formula & symmetry & case & method & remark & formation energy [eV per atom] & experimental value \\
\hline
V6O7F5 & C2 & - & r2SCAN+U & - & -2.76 & - \\
TaTiC₂ & R3̄m & - & r²SCAN & - & -0.90 & - \\
Zn₃Hf & R3̄m & - & r²SCAN & - & -0.22 & - \\
gallium orthoniobate (GaNbO₄) & I4̄ & - & r²SCAN & - & -2.44 & - \\
BaSmCuO₅B & P4bm & - & r²SCAN & - & -2.74 & - \\
IrZrSi & Pnma & - & LDA & doubtful: it includes the strain energy of another functional's geometry & -1.19 & - \\
In₃SeCl₇ & P3m1 & - & r2SCAN+rVV10 & - & -1.32 & - \\
InCuHf & P6̄2m & - & r²SCAN & - & -0.22 & - \\
La5RuSe4 & I4/m & - & r2SCAN+rVV10 & - & -1.84 & - \\
pentacopper silicide (Cu₅Si) & P6̄2m & - & mBEEF & - & -0.04 & - \\
Mg₁₀Si₃O₁₈H₄ & Pnn2 & - & SCAN & - & -2.75 & Mg10Si3O18H4 (superhydrous B, Pnnm): formation enthalpy -9328 kJ/mol (298 K, drop-solution calorimetry) \\
In4SbTe3S & Cm & - & r²SCAN & - & -0.36 & - \\
Hg₂CdS₃ & Cc & - & PET-OMat-S (machine-learned potential) & - & -0.30 & - \\
Fe₂BiGdO₆ & Pm & - & r²SCAN & - & -2.04 & - \\
Pd₂ZrGe₃ & I4/mmm & - & GGA-PBEsol & - & -0.50 & - \\
InGeP & P3m1 & - & OFR2 & doubtful: it includes the strain energy of another functional's geometry & -0.18 & - \\
ordered CdSn₀.₆Ge₀.₄N₂ & Pna2₁ & - & r²SCAN & - & 0.03 & - \\
boron monoxide (BO) & I4̄2d & - & r²SCAN & - & -1.73 & - \\
Y₀.₇₅Ga₁.₂₅O₃ & C2/m & random solid solution & r²SCAN & The cell didn't keep the structure that is given, since its atoms moved up to 1.2 Å from their sites, so its values are those of a distorted form & -2.65 & - \\
Sc2Co5AlB2 & P4/mbm & - & r²SCAN & - & -0.51 & - \\
PdSr₃Na₂ & Cmmm & - & r²SCAN & - & -0.23 & - \\
Mn8Rh & I4/mmm & - & r²SCAN & - & -0.12 & - \\
LaPd2SbP & P4/nmm & - & OFR2 & doubtful: it includes the strain energy of another functional's geometry & -1.01 & - \\
Al₂Ga₂NP₃ & R3m & - & LDA & doubtful: it includes the strain energy of another functional's geometry & -0.54 & - \\